{"compound": "CsO2Sc", "space_group": "P63/mmc", "method": "DFT (PBEsol)", "elastic stiffness constant C13 [GPa]": 36.60, "elastic stiffness constant C33 [GPa]": 203.7, "elastic stiffness constant C44 [GPa]": 29.77, "Poisson's ratio (Voigt–Reuss–Hill average)": 0.277, "polycrystalline longitudinal sound velocity [km s⁻¹]": 5.618, "transverse sound velocity vt of the polycrystalline aggregate [km s⁻¹]": 3.122}
{"compound": "N4Si2SrZn", "space_group": "I-4", "method": "DFT (PBEsol)", "elastic stiffness constant C13 [GPa]": 125.6, "elastic stiffness constant C33 [GPa]": 144.6, "elastic stiffness constant C44 [GPa]": 90.26, "Poisson's ratio (Voigt–Reuss–Hill average)": 0.307, "polycrystalline longitudinal sound velocity [km s⁻¹]": 7.100, "transverse sound velocity vt of the polycrystalline aggregate [km s⁻¹]": 3.744}
{"compound": "Cl3Cs", "space_group": "R-3m", "method": "DFT-LDA", "elastic stiffness constant C13 [GPa]": 1.88, "elastic stiffness constant C33 [GPa]": 68.48, "elastic stiffness constant C44 [GPa]": 3.92, "Poisson's ratio (Voigt–Reuss–Hill average)": 0.310, "polycrystalline longitudinal sound velocity [km s⁻¹]": 3.030, "transverse sound velocity vt of the polycrystalline aggregate [km s⁻¹]": 1.591}
{"compound": "AgTlO2", "space_group": "R-3m", "method": "DFT (PBEsol)", "elastic stiffness constant C13 [GPa]": 85.95, "elastic stiffness constant C33 [GPa]": 260.9, "elastic stiffness constant C44 [GPa]": 7.10, "Poisson's ratio (Voigt–Reuss–Hill average)": 0.411}
{"compound": "AsBaBrMg", "space_group": "P4/nmm", "method": "HSE06 hybrid DFT", "elastic stiffness constant C13 [GPa]": 21.80, "elastic stiffness constant C33 [GPa]": 46.40, "elastic stiffness constant C44 [GPa]": 12.70, "Poisson's ratio (Voigt–Reuss–Hill average)": 0.287, "polycrystalline longitudinal sound velocity [km s⁻¹]": 3.522, "transverse sound velocity vt of the polycrystalline aggregate [km s⁻¹]": 1.925}
{"compound": "1T-Se2Ta", "method": "rev-vdW-DF2", "elastic stiffness constant C13 [GPa]": 15.06, "elastic stiffness constant C33 [GPa]": 48.93, "elastic stiffness constant C44 [GPa]": 17.06, "Poisson's ratio (Voigt–Reuss–Hill average)": 0.210}
{"compound": "ordered LuTe0.5S0.5", "space_group": "R-3m", "method": "DFT (PBEsol)", "elastic stiffness constant C13 [GPa]": 64.41, "elastic stiffness constant C33 [GPa]": 143.0, "elastic stiffness constant C44 [GPa]": 66.15, "Poisson's ratio (Voigt–Reuss–Hill average)": 0.309, "polycrystalline longitudinal sound velocity [km s⁻¹]": 3.816, "transverse sound velocity vt of the polycrystalline aggregate [km s⁻¹]": 2.005}
{"compound": "CMo2N2Ti", "space_group": "P3m1", "method": "DFT (PBEsol)", "elastic stiffness constant C13 [GPa]": 148.1, "elastic stiffness constant C33 [GPa]": 777.3, "elastic stiffness constant C44 [GPa]": 195.7, "maximum atom-resolved spin moment [μ_B]": 0.118, "Poisson's ratio (Voigt–Reuss–Hill average)": 0.241, "polycrystalline longitudinal sound velocity [km s⁻¹]": 8.842}
{"compound": "AlLaPd", "space_group": "P-6m2", "method": "DFT (PBEsol)", "elastic stiffness constant C13 [GPa]": 60.69, "elastic stiffness constant C33 [GPa]": 71.67, "elastic stiffness constant C44 [GPa]": 18.98, "unscreened plasma energy averaged over polarisation directions [eV]": 4.562, "ωp (basal plane) [eV]": 4.764, "intraband plasma energy for polarisation parallel to the c axis [eV]": 4.128}
{"compound": "Cd5ZnSSe5", "space_group": "R3", "method": "DFT (PBEsol)", "elastic stiffness constant C13 [GPa]": 38.67, "elastic stiffness constant C33 [GPa]": 88.55, "elastic stiffness constant C44 [GPa]": 14.52, "Poisson's ratio (Voigt–Reuss–Hill average)": 0.360, "polycrystalline longitudinal sound velocity [km s⁻¹]": 3.753, "transverse sound velocity vt of the polycrystalline aggregate [km s⁻¹]": 1.755}
{"compound": "MgO2Sn", "space_group": "I4mm", "method": "rev-vdW-DF2", "elastic stiffness constant C13 [GPa]": 27.94, "elastic stiffness constant C33 [GPa]": 80.40, "elastic stiffness constant C44 [GPa]": 13.29, "Poisson's ratio (Voigt–Reuss–Hill average)": 0.337}